Simulation summary

When cobalt nickel silicide (CoNi2Si6) (Immm) is calculated with PBEsol, the volume of the unit cell is 228.9 Å³ and the number of formula units Z is 2.